Task: estimate the DFT-r2SCAN result for B3C2U2 (Cmmm).
Answer: unit cell volume (14 atoms) 167.3 Å³

Q: What does PET-OMat-S (machine-learned potential) give for GaAl3Sb2As2 (P-4m2)?
A: The unit-cell volume is 213.5 Å³ and the number of formula units Z is 1.

Q: What does DFT-r2SCAN give for NiTi2 (I4/mcm)?
A: The volume of the unit cell is 176.4 Å³ and the number of atoms in the cell is 12.

Task: estimate the DFT-PBE result for MoS8SnTiW (P-1).
Answer: volume of the unit cell (12 atoms) 252.3 Å³

Q: What does PET-MAD-S 1.6 (machine-learned potential) give for Pb3Te5Zn2 (I-4m2)?
A: The unit cell volume (Z = 2) is 775.8 Å³.

Task: estimate the HISS+SOC result for SrNiSO6 (P312).
Answer: unit-cell volume 99.93 Å³ and number of formula units Z 1

Q: What does PBE+D3 give for tetrachloromethane (I-42m)?
A: The volume of the unit cell is 261.7 Å³ and the number of formula units Z is 2.

Q: What does DFT (LDA) give for TaW3Mo4 (Pmmm)?
A: The unit cell volume (Z = 1) is 123.5 Å³.

Task: estimate the DFT-r2SCAN result for Al2Mg3Pd4 (P-3m1).
Answer: unit cell volume 138.5 Å³ and number of formula units Z 1

Task: estimate the DFT (LDA) result for Ag2In4Zr (P4/mmm).
Answer: unit cell volume (Z = 1) 145.6 Å³

Task: estimate the DFT-r2SCAN result for NaCl2 (I4/mmm).
Answer: volume of the conventional unit cell 327.2 Å³ and number of formula units Z 4

Q: What does DFT-PBEsol give for Ga2Rh2U (Fmmm)?
A: The unit cell volume (20 atoms) is 340.1 Å³ and the volume per atom is 17.01 Å³.

Task: estimate the DFT-r2SCAN result for AgBCd2O4 (I-42m).
Answer: conventional cell volume 199.2 Å³ and number of atoms in the cell 16

Q: What does DFT-r2SCAN give for dicalcium ruthenate (I4/mmm)?
A: The cell volume V is 175.1 Å³ and the number of atoms in the cell is 14.

Task: estimate the DFT-r2SCAN result for CuLi3O2 (Ibam).
Answer: volume of the conventional unit cell (Z = 4) 218.9 Å³

Task: estimate the r2SCAN+rVV10 result for Tl4SrPbTi2S8 (P2).
Answer: volume of the conventional unit cell 422.9 Å³, number of atoms in the cell 16 and volume per atom 26.43 Å³

Q: What does r2SCAN+rVV10 give for Mo2Sb3P2 (Pmm2)?
A: The unit-cell volume (Z = 2) is 298.1 Å³ and the volume per atom is 21.29 Å³.

Task: estimate the DFT-PBEsol result for CoCu2AuIn2 (P-4m2).
Answer: volume of the conventional unit cell 95.14 Å³ and number of formula units Z 1

Task: estimate the r2SCAN+rVV10 result for GeInTe2 (P21/c).
Answer: unit-cell volume 1077 Å³ and number of atoms in the cell 32

Task: estimate the DFT-r2SCAN result for potassium iodate (Pc).
Answer: unit cell volume (Z = 4) 355.0 Å³ and volume per atom 17.75 Å³

Task: estimate the PET-OMat-S (machine-learned potential) result for BiCuS4Ti (Imma).
Answer: unit cell volume (Z = 4) 592.8 Å³

Q: What does PET-OMat-S (machine-learned potential) give for HfNbSiGe (Pmmm)?
A: The unit-cell volume (8 atoms) is 139.9 Å³ and the volume per atom is 17.49 Å³.

Q: What does HSE06+D3 give for Cl2O6P2Te (P-3)?
A: The volume of the conventional unit cell (11 atoms) is 220.8 Å³ and the volume per atom is 20.07 Å³.

Q: What does DFT-PBEsol give for BrIK4O (I4mm)?
A: The unit cell volume is 452.8 Å³ and the number of atoms in the cell is 14.